monoclinic Hg2 P2 Se6 [C2/c], nitrogen on the selenium site, Wyckoff position 8f (0.13, 0.2, 0.61), at the chemical potential limit most favorable to the defect
functional: r²SCAN+rVV10 with HSE06 band edges
remark: further charges may be stable
defect formation energy of the 0 charge state for E_F at the valence band edge: 2.83 eV
defect formation energy of the -1 charge state for E_F at the valence band edge: 3.25 eV